DFT results

Calculations on a (10-10)-oriented surface of intermetallic Zr2V3Pt (space group P63/mmc) (8.8 Å thick film) with WC yield a density of states within about 0.2 eV of the Fermi level of 1.344 states/eV per atom.
Calculations on the tantalum molybdenum nitride Ta3MoN2 (space group P3m1) (under biaxial strain of -1.5% in the (0001) plane) with GGA-PBEsol yield a density of states within about 0.2 eV of the Fermi level of 0.496 states/eV per atom, an energy relative to the unstrained cell of 5.435 meV/atom and a mean in-plane stress, positive in tension of -4.309 GPa.
Calculations on intermetallic ZnHf4In5 (space group P4/mmm) with GGA-PBEsol yield a density of states within about 0.2 eV of the Fermi level of 0.547 states/eV per atom.
With HSE06, we obtain for intermetallic La2Co2Ga (space group R-3m) (constrained to the La2Co2Si lattice) a density of states within about 0.2 eV of the Fermi level of 0.840 states/eV per atom.
Calculations on a (11-20)-oriented surface of intermetallic LaYZn2In2 (space group P-3m1) (7.0 Å thick film) with AM05 yield a density of states within about 0.2 eV of the Fermi level of 0.994 states/eV per atom.
Calculations on intermetallic CrZn (space group P4/mmm) with optB88-vdW (remark: not the ground state; doubtful) yield a density of states within about 0.2 eV of the Fermi level of 0.717 states/eV per atom and a mean Fermi velocity of 3.551 10⁵ m/s.
With vdW-DF2, we obtain for a (100)-oriented film of Ba3Al2GeSi (~11 Å thick, indexed on the ordered crystal's axes, outermost Al replaced by Zn) a density of states within about 0.2 eV of the Fermi level of 0.600 states/eV per atom.
Calculations on the (110) surface of TaO2 (space group I41/a) (3.4 Å film) with HSE06 yield a density of states within about 0.2 eV of the Fermi level of 0.326 states/eV per atom.
With LDA, we obtain for a (110)-oriented surface of intermetallic Ti8Ir2Ga (space group C2/m) (8.2 Å thick film) a density of states within about 0.2 eV of the Fermi level of 1.170 states/eV per atom.
Calculations on the lead germanide PbGe3 (space group R3m) (constrained to the SnGe3 lattice) with HSE06 yield a density of states within about 0.2 eV of the Fermi level of 0.063 states/eV per atom.
Calculations on a (100)-oriented surface of barium calcium antimonide BaCaSb (space group P4/nmm) (7.4 Å thick film) with vdW-DF3-opt1 yield a density of states within about 0.2 eV of the Fermi level of 1.196 states/eV per atom.
Calculations on LaN2 (space group I4/mmm) with r2SCAN+D4 yield a density of states within about 0.2 eV of the Fermi level of 0.624 states/eV per atom and a mean Fermi velocity of 4.736 10⁵ m/s.